| compound | symmetry | method | result |
|---|---|---|---|
| rhombohedral pentasilver orthoperiodate | R-3c | GGA-PBE | unit cell volume (hexagonal axes, Z = 6) 1026 Å³ |
| Na3AsS4 | I-43m | PBEsol+D3(BJ) | unit cell volume 318.3 Å³; number of atoms in the cell 16 |